Crystal, Space group, System, Theory, Result
orthorhombic lithium orthothioborate, Pnma, -, r2SCAN, average LO phonon energy 53 meV
WMoS4, Cmm2, holes, HSE06+SOC, maximum S²σ/τ at 300 K 3.9 ×10¹⁰ W/(m K² s); maximum S²σ/τ at 600 K 13 ×10¹⁰ W/(m K² s); maximum S²σ/τ at 900 K 27 ×10¹⁰ W/(m K² s)
orthorhombic TiIn, Pmma, -, r2SCAN, "Ti 3d PDOS per atom integrated over occupied states 2.9; titanium 3d band centre (filled states only, Fermi level at zero) -1.55 eV; In 5s PDOS per atom integrated over occupied states 1.1; indium 5s band centre (filled states only, Fermi level at zero) -6.51 eV; In 5p PDOS per atom integrated over occupied states 2.4; indium 5p band centre (filled states only, Fermi level at zero) -3.36 eV"
tetragonal TiPd4Al5, P4/mmm, -, r2SCAN, real permittivity ε′ at 633 nm -7.8; Im(ε) at 633 nm 13